MACE-MPA-0+D3(BJ) (machine-learned potential) run on MgSiPAs (I212121) finished: bulk elastic modulus = 78 GPa
r²SCAN run on SnPtSrSi2 (#107) finished: reflectance at 450 nm = 50 %, reflectance at 550 nm = 48 %, reflectance at 633 nm = 51 %, reflectance at 650 nm = 51 %
r²SCAN run on InGaAs2 (P-4m2), Ni migration by the interstitial mechanism, ordered zinc-blende, charge 0 finished: 3D migration barrier = 0.53 eV
r2SCAN shifted to the HSE06 gap run on RhNaK2H6 (#164) finished: photon energy at which the direct absorption coefficient reaches 1 μm⁻¹ = 4.96 eV, calculated absorption threshold measured from the band-gap energy = 0.51 eV, photon energy at which the direct absorption coefficient reaches 10 μm⁻¹ = 5.61 eV, α_dir(589 nm) = 0.00 per μm, theoretical maximum power conversion efficiency of a 0.5 μm thick solar cell from direct absorption = 0.0 %
r²SCAN run on GaCoCe (#12) finished: C44 = 58.7 GPa, C55 = 45.7 GPa, C66 = 62.4 GPa, C15 = 16.1 GPa, C25 = 9.1 GPa, C35 = -42.2 GPa
r²SCAN run on Au2Y5Sb (#140) finished: number of electrons in occupied 5p states per Sb atom = 3.9, antimony 5p band centre (filled states only, Fermi level at zero) = -3.02 eV
r2SCAN+rVV10 run on HgKBr2Cl (#11) finished: ΔH_f = -1.23 eV atom⁻¹
r2SCAN+rVV10 run on silicon boron zinc oxide glass (B/(Si+B+Zn) = 0.07, Zn/(Si+B+Zn) = 0.07) (remark: a learned potential made the glass; the cells have voids) finished: average B Born effective charge Z* = 2.18 e, average O Born effective charge Z* = -1.62 e, average Si Born effective charge Z* = 3.23 e, average Zn Born effective charge Z* = 1.85 e
r²SCAN run on kesterite CuLi2PS4 finished: magnetization M = 0.00 μ_B/atom
r2SCAN+U run on Cs2AgCuF6 (I4/mmm) finished: magnetization M = 0.00 μ_B/atom
PBEsol run on Ga5As2Sb3 (Imm2), on the lattice of Al5As2Sb3 finished: lowest zone-centre optic mode frequency (negative when imaginary) = 48.80 cm-1
r²SCAN run on IrMgY2 (#123) finished: reflectance at 450 nm = 49 %, reflectance at 550 nm = 49 %, reflectance at 633 nm = 46 %, reflectance at 650 nm = 46 %
r2SCAN+rVV10 run on LuRb6S4 (#186) finished: mean atoms-in-molecules (AIM) basin volume for Rb = 32.7 Å3, mean atoms-in-molecules (AIM) basin volume for Lu = 16.0 Å3, mean atoms-in-molecules (AIM) basin volume for S = 42.3 Å3
r²SCAN run on barium tetragermanate (#150) finished: piezoelectric stress coefficient e_33 maximized over crystal orientation = 0.11 C m⁻², max. longitudinal piezo coefficient d = 1.3 pC/N, largest shear piezoelectric strain coefficient = 2.6 pC/N, abs(d_h) = 0.0 pC/N, piezoelectric voltage constant g_33 maximized over crystal orientation = 14.7 mV m/N, (k_t²)_max = 0.1 %
r²SCAN run on GdPdSbO6 (P312) finished: energy above the hull (EAH) = 0.0 meV/atom, E_coh = 4.96 eV atom⁻¹, volumetric mass density = 6.87 g cm⁻³, ΔH_f (incl. SOC) = -1.877 eV atom⁻¹
r2SCAN with spin–orbit coupling run on CrRu2Si (#123) finished: MAE density = -0.39 MJ/m³, MAE = -0.12 meV per magnetic atom